Simulation summary

Compound  Space group  System  Functional  Remark  Result
Hf3SnO8  P2  Al on Sn's site  r2SCAN with HSE06 band edges  -  (−1/0) defect level above the top of the valence band 1.45 eV; (−1/0) defect level below the bottom of the conduction band 4.06 eV
ZnAlPSe  R3m  P vacancy  DD-RSH-CAM  further charges may be stable  (+1/+3) defect level above the top of the valence band 0.90 eV; (+1/+3) defect level below the bottom of the conduction band 2.31 eV; (0/+1) defect level above the top of the valence band 1.79 eV; (0/+1) defect level below the bottom of the conduction band 1.43 eV; (−1/0) defect level above the top of the valence band 1.88 eV; (−1/0) defect level below the bottom of the conduction band 1.33 eV